Calculated properties

A random alloy of Co0.5Ru0.5Ga (Pm-3m, #221) was studied in r2SCAN meta-GGA, where its mean nearest neighbour distances (Co–Ga) equals 2.53 Å and its mean nearest neighbour distances (Ru–Ga) equals 2.56 Å. A random alloy of Sn0.929Hf0.071O2 (P42/mnm, #136) was studied in r2SCAN meta-GGA, where its mean nearest neighbour distances (Sn–O) equals 2.06 Å and its mean nearest neighbour distances (Hf–O) equals 2.08 Å. A random alloy of Y0.476Mg0.524NiSb (F-43m) was studied in r2SCAN meta-GGA, where its mean nearest neighbour distances (Y–Ni) equals 2.72 Å and its mean nearest neighbour distances (Mg–Ni) equals 2.66 Å. A random alloy of GaTe0.636Se0.364 (P63/mmc) was studied in r2SCAN+rVV10, where its mean nearest neighbour distances (Ga–Te) equals 2.65 Å and its mean nearest neighbour distances (Ga–Se) equals 2.48 Å. Within r2SCAN+rVV10, a random alloy of PbTeSe (Se fraction 0.886) (Fm-3m, #225) is found to have a mean nearest neighbour distances (Pb–Te) of 3.18 Å and a mean nearest neighbour distances (Pb–Se) of 3.08 Å. Within r2SCAN meta-GGA, a random alloy of V0.5Ti0.5B2 (P6/mmm, #191) is found to have a mean nearest neighbour distances (V–B) of 2.32 Å and a mean nearest neighbour distances (Ti–B) of 2.34 Å. A random alloy of Cu2ZrIn0.25Al0.75 (Fm-3m, #225) was studied in r2SCAN meta-GGA, where its mean nearest neighbour distances (Cu–In) equals 2.77 Å and its mean nearest neighbour distances (Cu–Al) equals 2.69 Å. A random alloy of Ru0.5Fe0.5Al6 (Cmcm, #63) was studied in r2SCAN meta-GGA, where its mean nearest neighbour distances (Ru–Al) equals 2.58 Å and its mean nearest neighbour distances (Fe–Al) equals 2.52 Å. Within r2SCAN+U, a random alloy of BaMo0.5Zr0.5(PO4)2 (P-1, #2) is found to have a mean nearest neighbour distances (Mo–O) of 2.03 Å and a mean nearest neighbour distances (Zr–O) of 2.08 Å. A random alloy of (Y0.75Bi0.25)2Ir2O7 (Fd-3m, #227) was studied in r2SCAN meta-GGA, where its mean nearest neighbour distances (Y–O) equals 2.38 Å and its mean nearest neighbour distances (Bi–O) equals 2.44 Å. A random alloy of La2SnZrO7 (Fd-3m, #227) was studied in r2SCAN meta-GGA, where its mean nearest neighbour distances (Sn–O) equals 2.08 Å and its mean nearest neighbour distances (Zr–O) equals 2.11 Å.